DFT results

Ruddlesden-Popper Sr3Fe2O6 (No. 139)
functional: r2SCAN
remark: not the ground state
lattice constant a: 3.893 Å
lattice constant c: 19.97 Å
density: 5.165 g/cm³
mean distance to the nearest neighbour: 2.090 Å